[r2SCAN] Mg2TiRh5B2 (P4/mbm, tetragonal), (110) facet, terminated by a half layer of Rh, with Mg2Rh2B2 beneath: workfunction = 4.16 eV
[r2SCAN+rVV10] Sc6O (R-3, rhombohedral), (0001) facet: workfunction = 3.82 eV